First-principles data

orthorhombic AlB$_{3}$NP$_{3}$ in Amm2, orthorhombic / GAM / cell volume V (16 atoms): 186.9 Å³
rhombohedral AgGaSe$_{2}$ (silver selenogallate) in R$\bar{3}$m, rhombohedral / DFT-PBEsol / cell volume (hexagonal axes): 281.3 Å³ / number of atoms in the cell: 12 / volume per atom: 23.44 Å³
Cu2CdPbTe4 in Fmm2 / PET-OMat-S (machine-learned potential) / unit cell volume (32 atoms): 1020 Å³ / volume per atom: 31.89 Å³
trigonal AuF$_{6}$Hg$_{2}$Nb in P312, trigonal / vdW-DF3-opt2 / conventional cell volume (Z = 1): 159.2 Å³